DFT results

r2SCAN predicts that MnPd8As2 (space group Cm) has a ΔHf of -0.4 eV per atom.

r²SCAN+U predicts that Li₃CoB₂O₆ (space group P1̄, #2) has a Vzz(Co) of 15.2 ×10²¹ V/m², a η of the EFG at Co of 0.35, an absolute value of the nuclear quadrupole coupling constant of cobalt of 155 MHz and a maximum cobalt nuclear quadrupole resonance (NQR) frequency of 32.8 MHz.

r²SCAN+rVV10 predicts that rhombohedral KLaO₂(101̄4) covered by cubic SrO(100) has a W_sep of 1.40 J/m², a closest atomic contact across the interface of 2.48 angstrom and an interfacial dipole shift of 0.214 eV.

r²SCAN + SOC gives conduction-band electrons in hexagonal GST (space group P3̄m1, #164) (remark: The undoped crystal's own electrons and holes change the coefficient by 10 μV/K or more up to 10¹⁹ per cm³ at 300 K, up to 10²⁰ at 600 K and up to 10²¹ at 900 K, and the second set's often at heavier doping and lower temperature too. Those values, of which some even have their sign reversed, hang on the gap, and on giving electrons and holes the same relaxation time. r2SCAN usually makes a gap too narrow. HSE06 gives these bands a gap of 0.09 eV) a max. power factor/τ (T = 300 K) of 26 ×10¹⁰ W/(m K² s), a max. power factor/τ (T = 600 K) of 37 ×10¹⁰ W/(m K² s) and a max. power factor/τ (T = 900 K) of 44 ×10¹⁰ W/(m K² s).

r2SCAN gives Hf₅Si₃ (space group I4/mcm, #140) a computed band gap in the presence of spin-orbit coupling of 0.00 eV.

r2SCAN gives VCr5Ga2 (space group P-4m2) an average volume per atom of 12 Å³/atom.

r²SCAN with HSE06 band edges predicts that O_P in ZnBeSi₂P₄ (space group I4̄, #82) has a number of unpaired spins in charge state +1 of 0.00, a number of unpaired spins in charge state 0 of 1 and a number of unpaired spins in charge state -1 of 0.00.

HSE06 predicts that CoHfF6 (space group R-3) has an ε_inf of 2.13, a real part of the refractive index of 1.46, an optical birefringence of 0.004, a sub-bandgap reflectance of 0.035 and an electronic polarizability of 7.75 Å³ per formula unit.

HSE06+BSE predicts that CaClI (space group P3m1, #156) has a lowest direct exciton binding energy of 1.083 eV, a lowest bright exciton energy of 4.392 eV and an index of refraction n at a wavelength of 589 nm accounting for electron-hole attraction of 1.978.

rVV10 predicts that an atomically thin sheet of MoTaS₄ (space group Pmma, #51) (layer count 3) has an energy of cleavage of 0.5 J/m².

r²SCAN+U gives KMnPO3F3 (space group P21/c) a saturation magnetic polarisation Js of 0.39 T.

r2SCAN gives BiSn₂LaO₆ (space group R3̄, #148) (uniaxial strain ε = +1.5% along [112̄0]) an electron effective mass m* of 0.82 m0.

r²SCAN+rVV10 gives CsAs4O6I (space group P6/mmm) (at 600 K) a percentage ratio of third-order to harmonic forces under classical thermal sampling of 21, a four-phonon percentage of the total scattering rate of heat-carrying phonons of 19 and a 100 × κC/(κP + κC) of 10.

HSE06 gives SnMgAsP (space group I2₁2₁2₁, #24) a computed minimum direct band gap of 1.68 eV, a mass density of 3.94 g/cm^3 and a ΔE vs. competing phases of 4 meV/atom.

r2SCAN gives AuCuTa₂ (space group Pmm2, #25) a reflectivity for light of wavelength 450 nm of 51 %, a reflectivity for light of wavelength 550 nm of 53 %, a reflectivity for light of wavelength 633 nm of 51 % and a reflectivity for light of wavelength 650 nm of 51 %.

HSE12s+SOC predicts that Au₂YBa (space group P4/mmm, #123) has a ⟨vF⟩ of 4.671 10⁵ m/s.

r2SCAN predicts that V₃Ti (space group Fm3̄m, #225) has a DOS at EF of 1.18 per eV per atom.

r2SCAN gives CdPtGeO5 (space group C2/c) an energy above the convex hull of 38 meV/atom, an atomisation energy per atom of 4.35 eV per atom, a mass density of 7.89 g/cm^3 and a formation energy with SOC of -1.253 eV per atom.

r²SCAN+rVV10 with HSE06 band edges gives trigonal SiO₂(011̄1) on cubic PbS(110) a VBM of the film relative to the substrate of -3.57 eV and a CBM of the film relative to the substrate of 3.85 eV.

r2SCAN gives SrAu3Sn2 (space group C2/m) an elastic tensor component C44 of 15.4 GPa, an elastic tensor component C15 of -9.2 GPa and an elastic tensor component C35 of 7.7 GPa.

PBEsol gives a PtIr₅(110) slab (space group P4/mmm, #123) (film thickness 7.7 Å) a work function Φ of 5.7 eV.

r2SCAN predicts that NbGeC₂ (space group P3m1, #156) (-1% (0001) biaxial strain) has a DOS near EF (about ±0.4 eV) of 0.311 states/eV per atom, a ΔE vs. the undeformed cell of 3.369 meV/atom and a half-trace of the in-plane stress tensor (compression negative) of -3.929 GPa.

r2SCAN predicts that PdSi64 (space group P-43m) has an elastic tensor component C11 of 165 GPa, an elastic tensor component C12 of 63.1 GPa and an elastic tensor component C44 of 73.5 GPa.

r²SCAN+rVV10 gives InZn₂AgTe₄ (space group I4̄2m, #121) (evaluated at temperature T = 300 K) a frequency at which the normalised accumulated lattice thermal conductivity reaches 50% of 25 cm^-1 and a frequency at which the normalised accumulated lattice thermal conductivity reaches 90% of 69 cm^-1.

r2SCAN predicts that SrY3(BO3)4 (space group R32) has a plasma energy of 0.84 eV, a vF,rms of 0.84 ×10⁵ m/s, a product of resistivity and mean free path of 60.0 ×10⁻¹⁶ Ω m², a smallest principal plasma frequency of 0.63 eV, a maximum Drude plasma frequency of 0.93 eV and a resistivity scaling figure of merit ρλ for the best axis of 50.6 ×10⁻¹⁶ Ω m².

HSE06 gives Vac_Hf in SnHf₃O₈ (space group P2, #3) (1a (0, 0, 0)) a transition level ε(4+/3+) measured from the VBM of 0.08 eV, a transition level ε(4+/3+) measured down from the CBM of 5.43 eV, a transition level ε(+/-) measured from the VBM of 1.75 eV, a transition level ε(+/-) measured down from the CBM of 3.75 eV, a transition level ε(-/4-) measured from the VBM of 2.08 eV and a transition level ε(-/4-) measured down from the CBM of 3.43 eV.

MACE-MPA-0+D3(BJ) (machine-learned potential) gives Ga₆Se₅S (space group P3m1, #156) (at 1.5 gigapascals) (remark: without LO-TO splitting) a highest-frequency Γ mode without LO–TO splitting of 322 cm^-1.

r²SCAN with HSE06 band edges predicts that Oᵢ in cubic hafnium pyrovanadate (space group Pa3̄, #205) has a transition level ε(2+/+) measured from the VBM of 0.38 eV, a transition level ε(2+/+) measured down from the CBM of 3.76 eV, a transition level ε(+/0) measured from the VBM of 1.55 eV, a transition level ε(+/0) measured down from the CBM of 2.59 eV, a transition level ε(0/2-) measured from the VBM of 2.47 eV and a transition level ε(0/2-) measured down from the CBM of 1.67 eV.

r²SCAN+rVV10 predicts that C₈H₁₀N₂O₄ (space group P1̄, #2) has an electron effective mass in a direction tilted 3 degrees from the c axis of 3.3 m0, an effective electron mass at 4° to the a direction of 6.3 m0 and a conduction-band effective mass 4° off the ac-plane normal of 22 m0.

r²SCAN + SOC predicts that VCu₃Te₃Se (space group R3m, #160) (remark: The undoped crystal's own electrons and holes change the coefficient by 10 μV/K or more up to 10¹⁸ per cm³ at 600 K and up to 10¹⁹ at 900 K, and the second set's often at heavier doping and lower temperature too. Those values hang on the gap, and on giving electrons and holes the same relaxation time. r2SCAN usually makes a gap too narrow. HSE06 gives these bands a gap of 1.03 eV) has an intrinsic a-axis conductivity per unit relaxation time (σa/τ) at T = 600 K of 0.030 ×10¹⁸ per Ω m s, an intrinsic a-axis conductivity per unit relaxation time (σa/τ) at T = 900 K of 0.37 ×10¹⁸ per Ω m s, a relaxation-time-normalized electrical conductivity of the undoped crystal parallel to the c axis at 600 K of 0.022 ×10¹⁸ per Ω m s and a relaxation-time-normalized electrical conductivity of the undoped crystal parallel to the c axis at 900 K of 0.30 ×10¹⁸ per Ω m s.

HSE06 + SOC gives conduction-band electrons in Ba₅P₄ (space group Cmce, #64) a thermopower S with 1e+18 carriers/cm³ at 600 K of -762 μV K⁻¹, a thermopower S with 1e+19 carriers/cm³ at 600 K of -564 μV K⁻¹, a thermopower S with 1e+20 carriers/cm³ at 600 K of -365 μV K⁻¹ and a thermopower S with 1e+21 carriers/cm³ at 600 K of -166 μV K⁻¹.

HSE06 gives Pb₂Si₇C (space group R3m, #160) (in the unit cell of Sn₂Si₇C) a DOS near EF (about ±0.2 eV) of 0.111 states/eV per atom.